Calculated properties

| crystal | symmetry | system | method | remark | result |
|---|---|---|---|---|---|
| Li3Pb2Lu3Te8 | R-3m | - | r2SCAN+rVV10 | - | density 6.75 g/cm³; energy above competing phases 61 meV/atom; cohesive energy 3.96 eV/atom; states at Fermi level 0.09 per eV per atom |
| rhombohedral silver hexafluorotantalate | No. 148 | hole carriers | r2SCAN with spin–orbit coupling | The holes are so heavy that they may hop rather than move in bands, which the calculation assumes | Seebeck coefficient at 600 K (doping 1e+18 per cm³) 881 μV/K; Seebeck coefficient at 600 K (doping 1e+19 per cm³) 682 μV/K; Seebeck coefficient at 600 K (doping 1e+20 per cm³) 484 μV/K; Seebeck coefficient at 600 K (doping 1e+21 per cm³) 284 μV/K |
| monoclinic Bi2In4S9 | No. 11 | hole carriers | r2SCAN with spin–orbit coupling | - | Seebeck coefficient at 900 K (doping 1e+18 per cm³) 749 μV/K; Seebeck coefficient at 900 K (doping 1e+19 per cm³) 551 μV/K; Seebeck coefficient at 900 K (doping 1e+20 per cm³) 354 μV/K; Seebeck coefficient at 900 K (doping 1e+21 per cm³) 170 μV/K |
| tetragonal ScVRh4Ga2 | No. 123 | - | r2SCAN with spin–orbit coupling | - | orbital moments (spins along c, V) -0.012 μB; orbital moments (spins along c, Rh) -0.003 μB |